{"formula": "Y5NbRu6", "sg": "Immm, No. 71", "xc": "r²SCAN", "interband ε2 (0.5 eV)": 39, "interband ε2 (0.75 eV)": 20, "interband ε2 (1 eV)": 13, "interband ε2 (1.25 eV)": 17, "interband ε2 (1.5 eV)": 16, "interband ε2 (2 eV)": 17}
{"formula": "CdS", "sg": "R3m", "case": "electrons", "xc": "HSE06 + SOC", "Seebeck coefficient at 900 K (doping 1e+19 per cm³) [μV/K]": -226, "Seebeck coefficient at 900 K (doping 1e+20 per cm³) [μV/K]": -80}